mercurous tungstate in C2/c, neutral mercury vacancy (V_Hg), 28-atom cell, chemical potentials of the pure elements by DFT-PBEsol → formation energy 1.2 eV